4H-SiC: theory against experiment

### Lattice thermal conductivity at 300 K
| source | value | notes |
|---|---|---|
| PET-OMAD-S (machine-learned potential) | 406.6 W/(m K) | calculated |
| Boltzmann equation in r²SCAN | 400.1 W/(m K) | calculated |
| PBEsol | 414.7 W/(m K) | calculated |
| Boltzmann equation in the hybrid HSE06, by the Boltzmann equation in HSE06 | 434.6 W/(m K) | calculated |
| r²SCAN | 403.4 W/(m K) | calculated |
| PET-MAD-S 1.6 (machine-learned potential) | 396.6 W/(m K) | calculated |
| expt. | 4.9 W/(cm K), or 490 W/(m K) | thermal conductivity, 4H, 300 K |

### Longitudinal speed of sound
| source | value | notes |
|---|---|---|
| LDA | 12.21 km/s | calculated |
| GFN1-xTB (tight binding) | 11.41 km/s | calculated |
| HSE06 | 12.46 km/s | calculated |
| PBE | 12.06 km/s | calculated |
| SevenNet-0 (machine-learned potential) | 10.81 km/s | calculated |
| PBEsol | 12.09 km/s | calculated |
| r²SCAN | 12.44 km/s | calculated |
| PET-OMat-S (machine-learned potential) | 12.02 km/s | calculated |
| EDIP (force field) | 11.56 km/s | calculated |
| PET-OMAD-S (machine-learned potential) | 11.81 km/s | calculated |
| expt. | 13.5 km/s | 4H |

### Hole mobility at 300 K
| source | value | notes |
|---|---|---|
| PBEsol on HSE06 bands + SOC | 126.8 cm²/(V s) | calculated |
| expt. | 120 cm²/(V s) | 4H, 300 K, maximum |
| expt. | 115 cm²/(V s) | 4H |

### Heat capacity at 300 K
| source | value | notes |
|---|---|---|
| PBEsol | 27.24 J/(K mol SiC) | calculated |
| PET-OMAD-S (machine-learned potential) | 27.42 J/(K mol SiC) | calculated |
| r²SCAN | 26.66 J/(K mol SiC) | calculated |
| expt. | 28 J/(mol K) | heat capacity, 4H |

### C11
| source | value | notes |
|---|---|---|
| HSE06 | 531.3 GPa | calculated |
| LDA | 512.1 GPa | calculated |
| PBEsol | 496.9 GPa | calculated |
| GFN1-xTB (tight binding) | 398.6 GPa | calculated |
| r²SCAN | 527 GPa | calculated |
| PET-OMAD-S (machine-learned potential) | 474.1 GPa | calculated |
| PET-MAD-S 1.6 (machine-learned potential) | 457.6 GPa | calculated |
| PET-OMat-S (machine-learned potential) | 484 GPa | calculated |
| expt. | 502 GPa | hexagonal (4H, 6H), single crystal, one value given for both 4H and 6H |
| expt. | 507 GPa | 4H, 298 K, Brillouin scattering |